Simulation summary

According to r2SCAN, Ca4Sn3GeN8 (space group R-3m) (at 300 K) has a lattice thermal conductivity κL of 3.7 W/m·K, a lattice thermal conductivity κ_pure of isotopically pure material of 3.8 W/m·K, a κ_lat (grain size 100 nm) of 3.0 W/m·K, a phononic thermal diffusivity of 1.4 mm²/s, a volumetric heat capacity at constant volume of 2.60 MJ/(m³ K) and a heat-capacity-weighted anharmonic phonon linewidth as a percentage of frequency of 4.7. At the r2SCAN level, PdTa (space group No. 129) shows an E_form of -0.38 eV atom⁻¹. At the HSE06 level, CaIrO3-type F₃MgNa shows a computed E_gap of 9.26 eV. At the r2SCAN level, Mg₅Ni₂Sc₄ (space group No. 10) shows a bulk resistivity times mean free path along the axis where the product is largest of 21.4 ×10⁻¹⁶ Ω m². At the r2SCAN level, F₆GeLi₂ (space group No. 150) shows a bulk modulus divided by modulus of rigidity of 1.77, a longitudinal sound velocity of 4.93 km s⁻¹, a transverse wave speed cT of 2.80 km s⁻¹, a vm of 3.12 km s⁻¹, a T_Debye of 427 K and a theoretical minimum κL of 1.2 W/m·K. According to r2SCAN, Ga₂In₅Sn₅ (space group No. 12) has an electronic DOS at the Fermi energy of 0.46 per eV per atom. At the r²SCAN+rVV10 level, amorphous Sn₀.₂₉In₀.₂₈Ga₀.₂₆Si₀.₁₇O₁.₇₃ (remark: a learned potential made the glass) shows a constant-volume specific heat (harmonic approximation, 100 K) of 0.180 J/(g K), a constant-volume specific heat (harmonic approximation, 150 K) of 0.265 J/(g K), a constant-volume specific heat (harmonic approximation, 200 K) of 0.333 J/(g K), a constant-volume specific heat (harmonic approximation, 250 K) of 0.385 J/(g K), a constant-volume specific heat (harmonic approximation, 300 K) of 0.424 J/(g K) and a constant-volume specific heat (harmonic approximation, 400 K) of 0.477 J/(g K). At the r2SCAN level, Fe₂PdSn (space group No. 156) shows a crystal density of 8.78 g/cc, an energy above the lowest-energy combination of other phases of 51 meV/atom, a cohesive energy of the solid of 4.37 eV atom⁻¹ and a density of states at the Fermi level of 0.50 per eV per atom. According to r2SCAN, SrPt2Zn2 (space group I4/mmm) has a mean atomic volume of 19.2 Å3/atom. At the r²SCAN+SOC level, electrons in SrAl2(P2O7)2 (space group P-1) shows an absolute Seebeck coefficient S(T = 900 K) at doping level N = 1e+18 cm⁻³ of -582 μV/K, an absolute Seebeck coefficient S(T = 900 K) at doping level N = 1e+19 cm⁻³ of -384 μV/K, an absolute Seebeck coefficient S(T = 900 K) at doping level N = 1e+20 cm⁻³ of -196 μV/K and an absolute Seebeck coefficient S(T = 900 K) at doping level N = 1e+21 cm⁻³ of -60 μV/K. According to r²SCAN+rVV10, PaRb₃Sc₃Te₈ (space group No. 166) has an energy separation to the next valence band of the same spin of 0.80 eV and an absolute VBM↑–VBM↓ separation of 0.70 eV. According to r2SCAN, the 193Ir Mössbauer spectrum of IrLi₂Si₃ (space group No. 194) has an iridium isomer shift referenced to metallic iridium of 0.35 mm/s. According to r2SCAN, AuCd-type MoPt (under uniaxial strain of +0.5% in the [001] direction) has a lowest zone-centre optic mode frequency (negative when imaginary) of 94.67 cm^-1. According to HSE06, Ac₃Li₂O₉Os (space group No. 164) has a largest unsigned sphere-projected magnetic moment among osmium sites of 0.44 μ_B. According to r2SCAN, Dy₃O₇Re (space group No. 20) (at a temperature of 300 K) has a cubic-to-harmonic force ratio in percent at classical thermal displacements of 15, a percentage of the inverse lifetime of heat-carrying phonons due to four-phonon collisions of 9 and a percentage contribution of tunneling to thermal conductivity of 16. At the r2SCAN level, Al₂CaCu (space group No. 63) shows an unscreened Drude plasma frequency ħω_p of 4.87 eV, a lowest bare plasma energy over all polarisations of 4.22 eV, a lowest bulk plasmon energy of 13.17 eV, a solar absorptance of an opaque sample of 41 %, a visible transmittance T_vis at a film thickness of 10 nm of 23 % and a width of the hyperbolic frequency range of 0.00 eV. At the G0W0 with spin-orbit coupling level, NbS2Cl2 (space group C2/m) shows a computed E_gap of 2.72 eV. Measurements on it find a band gap of 1.89 eV (single crystal, 298 K, indirect, optical absorption). According to LDA, Ba₂ClGaO₃ (space group No. 129) (using the Ba₂ScO₃Cl cell parameters) has a computed E_gap of 1.42 eV. According to r2SCAN, Cu3MnS4 (space group P-43m) has a mean atomic volume of 19.7 Å3/atom. At the r2SCAN level, Cu₂NiPd₆ (space group No. 69) shows a crystal density of 11 g/cc. At the r²SCAN+SOC level, electron transport in AuKSe (space group No. 63) shows an absolute Seebeck coefficient S(T = 600 K) at doping level N = 1e+18 cm⁻³ of -562 μV/K, an absolute Seebeck coefficient S(T = 600 K) at doping level N = 1e+19 cm⁻³ of -366 μV/K, an absolute Seebeck coefficient S(T = 600 K) at doping level N = 1e+20 cm⁻³ of -182 μV/K and an absolute Seebeck coefficient S(T = 600 K) at doping level N = 1e+21 cm⁻³ of -92 μV/K. According to r²SCAN+rVV10 with HSE06 band edges, antisite S on the Ge sublattice in GeS₂ (space group No. 137) has a zero-phonon transition energy for hole capture by the q = -1 defect of 1.30 eV, a dFC (hole capture, initial charge state -1) of 0.46 eV, an average vibrational quantum for hole capture by a center of charge -1 of 23 meV, a Huang–Rhys factor (lower bound) for hole capture in the -1 charge state of 20.0, a classical barrier height Eb for nonradiative h⁺ capture at q = -1 of 0.38 eV and a photoluminescence peak energy for radiative recombination of a valence-band hole with the defect in charge state -1 of 0.84 eV. According to PET-OMat-S (machine-learned potential), AsB₄In₃P₆ (space group No. 160) has a lowest zone-centre optic mode frequency (negative when imaginary) of 31.39 cm^-1. At the r2SCAN level, Cs₂O₄U (space group No. 139) (under biaxial strain of +0.75% in the (001) plane) (remark: without LO-TO splitting) shows a maximum zone-center phonon frequency (no LO-TO splitting) of 675 cm^-1. According to r2SCAN, a (110)-oriented surface of H₅Na₃Ni (space group No. 63) (H termination above Na, from the bulk band edges) has a conduction band minimum below the vacuum level of 3.11 eV. At the r²SCAN+rVV10 level, HgCd3S4 (space group Pmn21) (at 300 K) shows a lattice thermal conductivity κL of 1.7 W/m·K, a lattice thermal conductivity κ_pure of isotopically pure material of 1.7 W/m·K, a κ_lat (grain size 100 nm) of 1.2 W/m·K, a phononic thermal diffusivity of 1.1 mm²/s, a volumetric heat capacity at constant volume of 1.53 MJ/(m³ K) and a heat-capacity-weighted anharmonic phonon linewidth as a percentage of frequency of 2.3. At the r²SCAN with HSE06 band edges level, Al on Zn's site in BaZnO2 (space group P3121) (in the growth that favours it most) (remark: further charges may be stable) shows a formation energy E_f of the defect with charge +1 for a Fermi level at the top of the valence band of -2.53 eV and a formation energy E_f of the defect with charge 0 for a Fermi level at the top of the valence band of 1.38 eV. At the HSE12s level, AlCoMnRh (space group No. 216) shows a computed E_gap of 0.00 eV. At the HSE06 level, a substitutional Hf impurity at the Sn site in amorphous Zn–Sn–O (20 at.% Zn, 20 at.% Sn and 60 at.% O) (avg. over sites) (remark: this method missed its lab check; a learned potential made the glass) shows a vertical level position in the gap measured from EV, charge change +1 to 0 of 2.38 eV and a vertical (Franck–Condon) +1 → 0 transition level below the CBM of 0.14 eV. At the r²SCAN+U level, CuF₅Fe (space group No. 2) shows a shear modulus of elasticity of 29.2 GPa, a tensile modulus of 71.4 GPa, a Poisson's coefficient ν of 0.22, a crystal density of 3.95 g/cc, a bulk modulus B of 32.5 GPa and an AU of 8.4. According to r²SCAN+rVV10, Ag₂CdSe₃SiTe (space group No. 8) has a shear modulus of elasticity of 13.5 GPa, a tensile modulus of 37.0 GPa, a Poisson's coefficient ν of 0.37, a crystal density of 5.64 g/cc, a bulk modulus B of 47.6 GPa and an AU of 0.72. According to GAM, Ca2CdPBi (space group Cmc21) (-1.5% uniaxial strain along [100]) has a computed E_gap of 0.00 eV.